crystal  space group  method  remark  result
GePbCSn  Pmm2, no. 25  SevenNet-0 (machine-learned potential)  doubtful: it relaxed to a cell whose proportions differ from the given one's by over 8%  unit cell volume (4 atoms) 96.74 Å³
1T-germanium ditelluride  -  r²SCAN+rVV10  -  unit cell volume 85.05 Å³; number of atoms in the cell 3
Y4PtAl3  Pmm2  r2SCAN  -  unit cell volume 193.1 Å³; number of atoms in the cell 8
LiIn₂AsTe₂  I4̄m2, no. 119  HSE06  -  unit cell volume (12 atoms) 375.6 Å³
InGa₄P₃As₂  I4̄m2, no. 119  mBEEF  -  unit cell volume (20 atoms) 447.1 Å³
CaLa  P-3m1  HSE06  -  unit cell volume 167.0 Å³; number of formula units Z 2; volume per atom 41.76 Å³
In₃PSb₂  I4̄m2, no. 119  PET-OMAD-S (machine-learned potential)  -  unit cell volume 375.3 Å³; number of formula units Z 2
Ga₆PSb₄As  C2, no. 5  PBE0-1/3  -  unit cell volume (Z = 2) 622.9 Å³
Sr₂Pb₄Sb₃As  Cm, no. 8  HSE06  -  unit cell volume 684.4 Å³; number of formula units Z 2; volume per atom 34.22 Å³
Nb₂SSe₃  P3m1, no. 156  GFN1-xTB (tight binding)  -  unit cell volume 103.3 Å³; number of formula units Z 1
IrNiSi  P6̄2m, no. 189  PBEsol  -  unit cell volume (9 atoms) 108.7 Å³
ScInN2  P4/mmm  PBEsol  -  unit cell volume 47.76 Å³; number of formula units Z 1
MgBeSi₂P₄  Pc, no. 7  HSEsol  -  unit cell volume (16 atoms) 294.7 Å³
LaPt₂Be₃  P6/mmm, no. 191  r2SCAN  -  unit cell volume 92.52 Å³; number of formula units Z 1
CaAl₂La  Fm3̄m, no. 225  HISS  -  unit cell volume 424.4 Å³; number of atoms in the cell 16; volume per atom 26.53 Å³
Na₂Ti₆O₁₃ (sodium hexatitanate)  C2/m, no. 12  LAK  -  unit cell volume (42 atoms) 519.5 Å³